Computed values

We ran AM05 on Ti3Ge4Si2 (space group C222, orthorhombic) and found that its average DOS within approximately ±0.2 eV of the Fermi level is 0.436 states/eV per atom.
When MoB3 (space group R-3m, rhombohedral) is calculated with r2SCAN, the unscreened plasma energy ħω_pl is 3.0 eV, the square root of the mean-square Fermi velocity is 0.53 ×10⁶ m/s, the Fermi-level density of states g(E_F) summed over spin is 0.11 per eV per atom, the electron–phonon coupling constant λ is 0.24, the electron-phonon coupling parameter for transport is 0.24 and the phonon energy ħω where cumulative λ_tr(ω) reaches λ_tr/2 is 56 meV.
We ran r2SCAN+rVV10 on Ibam Ba2ZnSb2(010) on P3221 SiO2(01-11) and found that its shortest distance across the interface is 2.37 Å.
We ran r2SCAN with the coupling to phonons on Zr3TiN4 (space group R-3m, rhombohedral) and found that its r2SCAN electronic specific heat coefficient γ, including any spin-orbit correction is 11.92 mJ/(mol K²).
We ran HSE06 on YCu6O8 (space group Fm-3m) and found that its calculated band-gap energy is 0.0 eV.
When Zr4V2C3 (space group P31m, trigonal) is calculated with SevenNet-l3i5 (machine-learned potential) (remark: doubtful: the cell is unstable against strain in DFT), the elastic stiffness coefficient c44 is 39.98 GPa, the VRH Poisson's ratio is 0.315, the v_L (polycrystal) is 5.867 km/s, the S-wave velocity of the polycrystalline material is 3.046 km/s and the Debye temperature from elastic constants is 408.5 K.
We ran rev-vdW-DF2 on 2H-SnS2 (space group P-3m1, trigonal) (-4.5% equibiaxial strain in (0001), other strain components zero) and found that its strain energy E_s is 50.99 meV atom⁻¹ and its average in-plane stress (tensile positive) is -8.600 GPa.
When Sn(CH3)2(SCN)2 (space group Pmmn, orthorhombic) is calculated with r2SCAN+rVV10 shifted to the HSE06 gap, the E_onset (direct absorption, α = 1/μm) is 5.07 eV, the calculated E_onset − E_g is 0.14 eV, the E_onset (direct absorption, α = 10/μm) is 5.16 eV, the absorption coefficient at 589 nm from direct transitions is 0.00 per μm and the ideal solar cell efficiency η (thickness L = 0.5 μm, direct absorption) is 0.0 %.